Compound & Space group & System & Functional & Remark & Result \\
\hline
Sr2AcPaN4 & P2/m & - & r2SCAN shifted to the HSE06 gap & - & n(589 nm) for E ⊥ bc 2.72; n (E ∥ b, λ = 589 nm) 2.91; index of refraction along c at a wavelength of 589 nm 2.93 \\
c-boron nitride & - & (Be$_{\mathrm{B}}$ + Vac$_{\mathrm{N}}$) complex & PBE0 & Be_B–v_N(-2) has rearranged away from the named sites & (−1/−2) level relative to the valence band maximum 5.85 eV \\
tetragonal Cd$_4$MgO$_5$ & I$\bar{4}$, no. 82 & - & HSE06 with spin–orbit coupling & - & n$_i$ at 900 K 4.2e+15 cm⁻³ \\
tetragonal Al$_4$Ca$_2$GaPd$_3$ & P$\bar{4}$m2, no. 115 & - & r2SCAN & - & width of the hyperbolic frequency range 0.00 eV; avg. Im ε$_{inter}$ for λ from 800 to 2500 nm 41 \\
cubic Li$_9$NS$_3$ & Pm$\bar{3}$m, no. 221 & - & r2SCAN & - & volume per atom 12.7 Å3/atom \\
tetragonal Mn$_2$Ti$_3$W & P4/mmm, no. 123 & - & r2SCAN & - & heat of formation -0.05 eV atom⁻¹ \\
IrPd2Zn4 & I4/mmm & - & r2SCAN & - & worst-axis resistivity scaling figure of merit ρ$_0$ × λ 18.4 ×10⁻¹⁶ Ω m² \\
YVSe4 & P-1 & - & r2SCAN+rVV10 & - & mean on-site force constant Φ$_{ii}$ of Y 111 N/m; mean on-site force constant Φ$_{ii}$ of V 343 N/m; mean on-site force constant Φ$_{ii}$ of Se 121 N/m \\
tetragonal Ca$_3$Ga$_2$Ge$_2$O$_{12}$Si & I4$_1$/acd, no. 142 & - & HSE06 & - & net spin moment 0.00 Bohr magnetons per atom \\
LiBO2 & P21/c & - & r2SCAN & - & largest principal value of the r2SCAN BTE lattice thermal conductivity tensor at 300 K 14.23 W/m-K \\
CuPdSbS3 & P212121 & Gd on Pd's site, in the growth that favours it most & r2SCAN with HSE06 band edges & further charges may be stable & formation energy E$_f$ of the defect with charge 0 for a Fermi level at the top of the valence band 2.54 eV \\
Ba3HfF10 & Cmcm & - & r2SCAN & - & B/G 2.41; longitudinal sound velocity 4.16 km s⁻¹; transverse acoustic velocity 2.15 km s⁻¹; average acoustic velocity 2.41 km s⁻¹; Debye temperature T$_D$ 285 K; κ$_L$,min 0.75 W/m-K \\